Compound & Symmetry & Case & Method & Result & observed \\
\hline
SnPtS2Se2 & C2/m & sheet, 1 layer & PBE+D3(BJ) & cleavage energy Ecl 0.44 J/m² & - \\
BaAuBi & P63/mmc, hexagonal & - & r²SCAN+rVV10 & density ρ 9.33 g/cm3; cohesive energy 3.78 eV atom⁻¹; DOS(EF) 0.04 per eV per atom & - \\
HfSiSe & P4/nmm, tetragonal & - & r²SCAN & density ρ 8.20 g/cm3; energy relative to the most stable decomposition products -36 meV atom⁻¹; cohesive energy 5.62 eV atom⁻¹; DOS(EF) 0.17 per eV per atom & density = 8.65 g/cm³ (tetragonal, X-ray density) \\
RbHgF3 & P63/mmc, hexagonal & - & r²SCAN, of the electrons alone, at long wavelengths & refr. index 1.519; refractive index anisotropy (Δn) 0.023 & - \\